Calculated properties

cubic TmRu2Al (Fm-3m, #225), element: Al by r2SCAN, with a core hole → mean Al 2p3/2 binding energy with a core hole 71.84 eV, range of the Al 2p3/2 binding energies over the sites 0.00 eV